{"formula": "Ba2RuIrGe2", "sg": "P-4m2, No. 115", "xc": "r2SCAN+rVV10", "absolute value of the nuclear quadrupole coupling constant of germanium [MHz]": 5.00, "Ge NQR frequency ν_NQR (highest line) [MHz]": 0.778}
{"formula": "Hf2TiTe6", "sg": "R-3", "xc": "optB88-vdW", "lowest zone-center optical phonon frequency (negative if imaginary) [cm⁻¹]": 52.56}